r2SCAN run on N4 Na1 Zr3 (R-3m) finished: unit cell volume (hexagonal axes, 24 atoms) = 304.8 Å³
PBEsol run on As1 Ni1 Sb1 (Pmn21) finished: unit cell volume = 109.2 Å³, number of formula units Z = 2
r2SCAN run on Ac1 H1 Sn1 Zn1 (P3m1) finished: unit cell volume (4 atoms) = 86.08 Å³, volume per atom = 21.52 Å³
PBEsol run on K1 La2 Na1 O12 Sn4 (I4/mmm) finished: unit cell volume = 532.2 Å³, number of formula units Z = 2
PBEsol run on Si3 Sn1 (P3m1) finished: unit cell volume = 279.0 Å³, number of formula units Z = 3
BLYP run on hexagonal MoP finished: unit cell volume = 30.65 Å³, number of atoms in the cell = 2
r2SCAN run on TiSi5O12 (I222) finished: unit cell volume (Z = 2) = 488.9 Å³
PBEsol run on ScZnAlO4 (R3m) finished: unit cell volume (hexagonal axes) = 226.6 Å³, number of formula units Z = 3
r2SCAN run on Ir7 Pr23 Tl4 (P63mc) finished: unit cell volume = 2024 Å³, number of formula units Z = 2
r2SCAN run on Ce1 Cl6 Cs1 K2 (R3) finished: unit cell volume (hexagonal axes, Z = 3) = 1117 Å³
PBEsol run on V4GaSnC2 (P-6m2) finished: unit cell volume = 98.52 Å³, number of atoms in the cell = 8
r2SCAN+rVV10 run on K3SrTeBr3 (P4/mmm) finished: unit cell volume = 285.2 Å³, number of atoms in the cell = 8